Computed values

| compound | space group | system | functional | mean lattice thermal conductivity at 300 K by the Boltzmann equation in a learned potential, with one element's mass changed [W/(m K)] | lattice thermal conductivity in its best direction at 300 K by the Boltzmann equation in a learned potential, with one element's mass changed [W/(m K)] | lattice thermal conductivity in its worst direction at 300 K by the Boltzmann equation in a learned potential, with one element's mass changed [W/(m K)] | ratio of the best direction's lattice thermal conductivity to the worst's at 300 K by the Boltzmann equation in a learned potential, with one element's mass changed | mean lattice thermal conductivity with one isotope of each element at 300 K by the Boltzmann equation in a learned potential, with one element's mass changed [W/(m K)] | mean width of the phonons, as a share of their frequency, at 300 K by the Boltzmann equation in a learned potential, with one element's mass changed [%] |
|---|---|---|---|---|---|---|---|---|---|
| CuVO$_{2}$ | R$\bar{3}$m | temperature: 300, mass of: Cu, mass: 197.0 | Boltzmann equation in PET-OMat, on a structure that the potential relaxed and DFT didn't, with Cu's mass set to 197 | 16.63 | 20.42 | 14.73 | 1.39 | 17.02 | 5.55 |